DFT results

monoclinic V8NH2 [C2/m] by r²SCAN => net moment 0.00 μB/formula unit
MgGa2GeN4 [I-4] by r²SCAN => total magnetic moment per formula unit 0.00 μB
K3InO3 [C2/m] by r²SCAN => total magnetic moment per formula unit 0.00 μB
hexagonal FeNaP3O9 [P-6c2] by PBE+U => magnetic moment 0.00 μB/formula unit
LiAlO2 [I41/amd] by r2SCANh => net magnetic moment per f.u. 0.00 μ_B
rhombohedral Sn3CaS4 [R3] by r2SCANh => total spin moment 0.00 μB/formula unit
orthorhombic SrSi6N8 [Pmn2_1] by r²SCAN => total magnetic moment per formula unit 0.00 μB
Hg2BeTe3 [Cc] by r2SCAN+rVV10 => magnetic moment 0.00 μB/formula unit
WTeO6 [R-3] by r²SCAN => net magnetisation 0.00 μB per formula unit
monoclinic Ni6Pt3Pd [Pm] by HISS (remark: another spin order may be lower) => net magnetic moment per f.u. 8.07 μ_B
monoclinic aluminum selenide [Cc] by r2SCAN+rVV10 => net moment 0.00 μB/formula unit
CaMnSiCO6 [R3] by WC (remark: another spin order may be lower) => total spin moment per formula unit 5.0 μB